Ga2In2Sr (No. 139) was studied in r2SCAN, where its small-sphere absorption in water over the 400–700 nm range equals 10 μm²/μm³ and its small-sphere absorption in water over the 700–1350 nm range equals 4.6 μm²/μm³. GdMnSi (P4/nmm) was studied in r2SCAN, where its Gd 5d PDOS at E_F (states/eV/Gd atom) equals 0.38, its Gd 4f PDOS at E_F (states/eV/Gd atom) equals 0.023, its Mn 3d PDOS at E_F (states/eV/Mn atom) equals 0.50 and its Si 3p PDOS at E_F (states/eV/Si atom) equals 0.078. The point defect Cu_Pd^{0} in CuPd2Ta (No. 139) (32-atom cell) was studied in r2SCAN+D3(BJ)-ATM, where its density of states N(E) averaged over approximately E_F ± 0.4 eV equals 0.556 states/eV per atom. A vanadium dopant on a Hf site in non-crystalline hafnium-silicon-oxygen (16.7 at.% Hf, 16.7 at.% Si and 66.7 at.% O) (mean over sites, Fermi level at the valence band's top, against bcc V and hcp Hf) was studied in r2SCAN (remark: the same calculation in HSE06 failed its lab check; a learned potential made the glass), where its ΔE_f (charge state +1) equals 2.09 eV, its ΔE_f (charge state 0) equals 3.59 eV, its ΔE_f (charge state -1) equals 6.25 eV and its ΔE_f (charge state -2) equals 10.49 eV. Within r2SCAN, ScHfTi2N4 (P2/m) is found to have a 11 component of the elastic stiffness tensor in Voigt notation of 516 GPa, a 12 component of the elastic stiffness tensor in Voigt notation of 136 GPa, a 13 component of the elastic stiffness tensor in Voigt notation of 150 GPa, a 22 component of the elastic stiffness tensor in Voigt notation of 502 GPa, a 23 component of the elastic stiffness tensor in Voigt notation of 153 GPa and a 33 component of the elastic stiffness tensor in Voigt notation of 488 GPa. Within r2SCAN, As2CaO6 (No. 162) is found to have an averaged Ca self-IFC of 116 N/m, an averaged As self-IFC of 608 N/m and an averaged O self-IFC of 282 N/m. Within r2SCAN+rVV10, Se6Tl2U3 (No. 12) is found to have a magnitude of the spin contribution to the uranium magnetic moment in the presence of SOC of 2.29 μB. Within r2SCAN, IrSnTi (No. 8) is found to have a linear pressure coefficient of E_g of 3.5 meV/GPa, a calculated dE_g/d ln V of -0.52 eV and a hydrostatic bulk modulus of 151 GPa. Within r2SCAN with HSE06 band edges, the point defect Al_Zr in wadeite (K2O9Si3Zr) (remark: further charges may be stable) is found to have a FWHM at room temperature of the luminescence from electron capture by a centre of charge 0 of 0.92 eV. Within HSE06, EuGeRu (No. 129) is found to have a calculated bandgap of 0.0 eV. NpPb2Te6Tl3 (No. 12) was studied in r2SCAN+rVV10, where its magnitude of the spin contribution to the neptunium magnetic moment in the presence of SOC equals 3.10 μB and its net spin magnetic moment including spin–orbit interaction equals 2.79 μB per formula unit. ordered Cs0.5Rb0.5AsS2 (No. 5) was studied in r2SCAN+rVV10, where its avg. Bader vol. (Cs) equals 38.9 Å³, its avg. Bader vol. (Rb) equals 30.7 Å³, its avg. Bader vol. (As) equals 24.3 Å³ and its avg. Bader vol. (S) equals 33.2 Å³. Within r2SCAN, Ge(111) contacted by ScB2 is found to have an interface energy of 1.50 J m-2. Within HSE06, the (110) Cu3NiSc4 surface (No. 123) (11.2 Å film) is found to have a calculated bandgap of 0.0 eV. Within r2SCAN with HSE06 band edges, ZrNi2Si2 on H-terminated diamond(001) (remark: this method failed its lab check) is found to have a Φ_Bn of 4.92 eV and a Φ_Bp of 0.38 eV. Within r2SCAN, Zr3Ru4Sb (R-3m) is found to have an electronic DOS at the Fermi energy of 0.58 per eV per atom. Y2NiMnO6 (YNMO) (No. 12) was studied in r2SCAN+U, where its linear pressure coefficient of E_g equals 8.4 meV/GPa, its calculated dE_g/d ln V equals -1.48 eV, its calculated logarithmic volume derivative of the minimum direct bandgap equals -2.15 eV, its fractional change in magnetic moment per fractional change in volume equals 0.22 and its hydrostatic bulk modulus equals 177 GPa. Within r2SCAN+D3(BJ), MgS2SeZn2 (No. 44) is found to have a calculated min. direct gap of 2.753 eV. Within r2SCAN+rVV10, Tm6Cu2Al (Immm) is found to have a bulk modulus K of 63 GPa. Within r2SCAN, CoGaMnTa (No. 216) (at 300 K) is found to have a median mean free path of heat-carrying phonons of 55 nm, a median velocity of the phonons responsible for heat conduction of 2.9 km/s and a median relaxation time of heat-carrying phonons of 15 ps. Within AMSET without the carriers' screening of phonons (r2SCAN's bands fitted to HSE06's, with spin-orbit coupling), ordered K0.5Na0.5GaSb4 (No. 31) (temperature: 600, bands: hse06, carriers: electrons, doping: 19) is found to have a Fröhlich scattering rate for electrons in the pristine material at 600 K of 54.5 per ps and a thermoelectric power from AMSET for 10¹⁹ electrons/cm³ at 600 K of -375 uV/K. Within r2SCAN, the (10-11) Ga4Ti5 surface (No. 193) is found to have a surface energy per unit area of 1.8 J m-2. Heusler MnPd2Sn was studied in r2SCAN (remark: without LO-TO splitting), where its maximum zone-center phonon frequency (no LO-TO splitting) equals 177 1/cm. NiSb2O6 (nickel antimonate) (No. 150) was studied in r2SCAN+U shifted to the HSE06 gap, where its calculated excess of the optical onset over the energy gap equals 0.73 eV, its direct-transition absorption onset at α = 10 × 10⁴ cm⁻¹ equals 4.33 eV, its linear absorption coefficient (direct transitions, 589 nm) equals 0.12 per μm and its photovoltaic efficiency limit of a 0.5 μm film from direct optical transitions equals 10.1 %.